DFT results

Within r²SCAN+U+rVV10 shifted to the HSE06 gap, Ca2FeO3Br (P4/nmm) is found to have an E_onset (direct absorption, α = 1/μm) of 4.01 eV, a calculated offset of the absorption onset above the band gap of 0.13 eV, an E_onset (direct absorption, α = 10/μm) of 4.15 eV, a linear absorption coefficient (direct transitions, 589 nm) of 0.00 per μm and a theoretical maximum power conversion efficiency of a 0.5 μm thick solar cell from direct absorption of 0.0 %.

Within r²SCAN+U shifted to the HSE06 gap, KPbCeBr6 (P-31c) is found to have an E_onset (direct absorption, α = 1/μm) of 5.91 eV, a calculated offset of the absorption onset above the band gap of 1.07 eV, an E_onset (direct absorption, α = 10/μm) of 7.32 eV, a linear absorption coefficient (direct transitions, 589 nm) of 0.00 per μm and a theoretical maximum power conversion efficiency of a 0.5 μm thick solar cell from direct absorption of 0.0 %.

Within r²SCAN+rVV10 shifted to the HSE06 gap, Cs4HSeBr (I4mm) is found to have an E_onset (direct absorption, α = 1/μm) of 3.03 eV, a calculated offset of the absorption onset above the band gap of 0.11 eV, an E_onset (direct absorption, α = 10/μm) of 3.93 eV, a linear absorption coefficient (direct transitions, 589 nm) of 0.00 per μm and a theoretical maximum power conversion efficiency of a 0.5 μm thick solar cell from direct absorption of 3.9 %.

Within r²SCAN+U shifted to the HSE06 gap, thortveitite-type cobalt pyroarsenate is found to have an E_onset (direct absorption, α = 1/μm) of 4.28 eV, a calculated offset of the absorption onset above the band gap of 0.46 eV, an E_onset (direct absorption, α = 10/μm) of 5.23 eV, a linear absorption coefficient (direct transitions, 589 nm) of 0.00 per μm and a theoretical maximum power conversion efficiency of a 0.5 μm thick solar cell from direct absorption of 0.0 %.